Calculated properties

amorphous Co66P24B10 / r2SCAN (remark: a learned potential made the glass) / S_vib(300 K): 2.95 k_B per atom / ZPE: 49.0 meV/atom
non-crystalline Ti25.5Bi9.4O65.1 / r2SCAN+rVV10 (remark: a learned potential made the glass) / S_vib(300 K): 2.43 k_B per atom / ZPE: 68.2 meV/atom
non-crystalline Si31.9Mg11.8O17.4N38.8 / r2SCAN+rVV10 (remark: a learned potential made the glass) / S_vib(300 K): 1.47 k_B per atom / ZPE: 102 meV/atom
a-NiHfAl (atomic ratio Ni:Hf:Al = 52:35:13) / r2SCAN (remark: a learned potential made the glass; some cells are partly ordered) / S_vib(300 K): 4.14 k_B per atom / ZPE: 31.4 meV/atom
non-crystalline Si24.7Al10.4Ca3.5O47.3N14.1 / r2SCAN+rVV10 (remark: a learned potential made the glass) / S_vib(300 K): 1.62 k_B per atom / ZPE: 99.5 meV/atom
a-CoFeP (atomic ratio Co:Fe:P = 78:6:16) / r2SCAN (remark: a learned potential made the glass) / S_vib(300 K): 3.39 k_B per atom / ZPE: 39.9 meV/atom
non-crystalline GeSbTeSe (atomic ratio Ge:Sb:Te:Se = 25:9:5:61) / r2SCAN+rVV10 (remark: a learned potential made the glass) / S_vib(300 K): 4.96 k_B per atom / ZPE: 26.8 meV/atom
amorphous Si54Ge27Al19 oxide / r2SCAN+rVV10 (remark: a learned potential made the glass; the cells have voids) / S_vib(300 K): 1.90 k_B per atom / ZPE: 95.1 meV/atom
non-crystalline GeAs2Se2 / r2SCAN+rVV10 (remark: a learned potential made the glass) / S_vib(300 K): 4.69 k_B per atom / ZPE: 28.3 meV/atom
a-ZrNiMo (atomic ratio Zr:Ni:Mo = 72:22:6) / r2SCAN (remark: a learned potential made the glass) / S_vib(300 K): 4.67 k_B per atom / ZPE: 25.2 meV/atom
non-crystalline Zn33.3Hf11.1O55.6 / r2SCAN+rVV10 (remark: a learned potential made the glass) / S_vib(300 K): 2.78 k_B per atom / ZPE: 59.8 meV/atom
non-crystalline Al22.8Ta12.3O64.9 / r2SCAN+rVV10 (remark: a learned potential made the glass) / S_vib(300 K): 1.95 k_B per atom / ZPE: 83.1 meV/atom